Simulation summary

* CaSc2Te4 in P2/m: r2SCAN+rVV10 unit cell volume (7 atoms) 218.0 Å³